{"compound": "La2Co4GeSb3", "space_group": "P-4m2", "method": "DFT-r2SCAN", "cell volume V [Å³]": 191.8, "number of formula units Z": 1, "volume per atom [Å³]": 19.18}
{"compound": "manganese cobalt germanide MnCo3Ge2", "space_group": "P-3m1, No. 164", "method": "DFT-r2SCAN", "unit cell volume [Å³]": 70.26, "number of atoms in the cell": 6}